{"formula": "Zn4In2O7 (zinc indium oxide)", "sg": "No. 194", "xc": "r2SCAN", "frequency of the most intense Raman mode [cm^-1]": 509, "strongest Raman peak area as % of total spectral area": 62, "scattering efficiency of the strongest Raman line [×10⁻⁹ per cm per sr]": 910, "total Raman scattering efficiency S [×10⁻⁹ per cm per sr]": 1500, "average ion-clamped dielectric constant": 4.46}
{"formula": "BCuS2", "sg": "No. 4", "xc": "r2SCAN", "frequency of the most intense Raman mode [cm^-1]": 894, "strongest Raman peak area as % of total spectral area": 37, "scattering efficiency of the strongest Raman line [×10⁻⁹ per cm per sr]": 5400, "total Raman scattering efficiency S [×10⁻⁹ per cm per sr]": 15000, "average ion-clamped dielectric constant": 8.20}
{"formula": "hexagonal O3TiZn", "xc": "r2SCAN", "frequency of the most intense Raman mode [cm^-1]": 705, "strongest Raman peak area as % of total spectral area": 34, "scattering efficiency of the strongest Raman line [×10⁻⁹ per cm per sr]": 810, "total Raman scattering efficiency S [×10⁻⁹ per cm per sr]": 2400, "average ion-clamped dielectric constant": 5.32}
{"formula": "Ca2Sn3O8 (calcium tin oxide)", "sg": "No. 12", "xc": "r2SCAN", "frequency of the most intense Raman mode [cm^-1]": 629, "strongest Raman peak area as % of total spectral area": 37, "scattering efficiency of the strongest Raman line [×10⁻⁹ per cm per sr]": 89, "total Raman scattering efficiency S [×10⁻⁹ per cm per sr]": 240, "average ion-clamped dielectric constant": 3.44}
{"formula": "SrYCoO4 (strontium yttrium cobalt oxide)", "sg": "No. 107", "xc": "r2SCAN+U and r2SCAN", "frequency of the most intense Raman mode [cm^-1]": 356, "strongest Raman peak area as % of total spectral area": 51, "scattering efficiency of the strongest Raman line [×10⁻⁹ per cm per sr]": 4800, "total Raman scattering efficiency S [×10⁻⁹ per cm per sr]": 9400, "average ion-clamped dielectric constant": 5.28}
{"formula": "B2NbO6Rb", "sg": "No. 31", "xc": "r2SCAN", "frequency of the most intense Raman mode [cm^-1]": 686, "strongest Raman peak area as % of total spectral area": 47, "scattering efficiency of the strongest Raman line [×10⁻⁹ per cm per sr]": 620, "total Raman scattering efficiency S [×10⁻⁹ per cm per sr]": 1300, "average ion-clamped dielectric constant": 3.16}
{"formula": "Bi2ZnO4 (bismuth zinc oxide)", "sg": "No. 12", "xc": "r2SCAN+rVV10 and r2SCAN", "frequency of the most intense Raman mode [cm^-1]": 144, "strongest Raman peak area as % of total spectral area": 25, "scattering efficiency of the strongest Raman line [×10⁻⁹ per cm per sr]": 750, "total Raman scattering efficiency S [×10⁻⁹ per cm per sr]": 3100, "average ion-clamped dielectric constant": 5.48}
{"formula": "wolframite-type MgMoO4", "sg": "P2/c", "xc": "r2SCAN", "frequency of the most intense Raman mode [cm^-1]": 903, "strongest Raman peak area as % of total spectral area": 27, "scattering efficiency of the strongest Raman line [×10⁻⁹ per cm per sr]": 690, "total Raman scattering efficiency S [×10⁻⁹ per cm per sr]": 2500, "average ion-clamped dielectric constant": 4.49}
{"formula": "MgBeS2 (magnesium beryllium sulfide)", "sg": "No. 122", "xc": "r2SCAN", "frequency of the most intense Raman mode [cm^-1]": 301, "strongest Raman peak area as % of total spectral area": 53, "scattering efficiency of the strongest Raman line [×10⁻⁹ per cm per sr]": 71, "total Raman scattering efficiency S [×10⁻⁹ per cm per sr]": 130, "average ion-clamped dielectric constant": 4.36}
{"formula": "CaLaMgNbO6", "sg": "No. 8", "xc": "r2SCAN", "frequency of the most intense Raman mode [cm^-1]": 99, "strongest Raman peak area as % of total spectral area": 22, "scattering efficiency of the strongest Raman line [×10⁻⁹ per cm per sr]": 190, "total Raman scattering efficiency S [×10⁻⁹ per cm per sr]": 860, "average ion-clamped dielectric constant": 4.36}
{"formula": "AsCaMgSbSr", "sg": "No. 36", "xc": "r2SCAN+rVV10 and r2SCAN", "frequency of the most intense Raman mode [cm^-1]": 100, "strongest Raman peak area as % of total spectral area": 16, "scattering efficiency of the strongest Raman line [×10⁻⁹ per cm per sr]": 490, "total Raman scattering efficiency S [×10⁻⁹ per cm per sr]": 3000, "average ion-clamped dielectric constant": 8.32}
{"formula": "MgZnO2 (magnesium zinc oxide)", "sg": "No. 26", "xc": "r2SCAN", "frequency of the most intense Raman mode [cm^-1]": 99, "strongest Raman peak area as % of total spectral area": 18, "scattering efficiency of the strongest Raman line [×10⁻⁹ per cm per sr]": 9.6, "total Raman scattering efficiency S [×10⁻⁹ per cm per sr]": 52, "average ion-clamped dielectric constant": 3.39}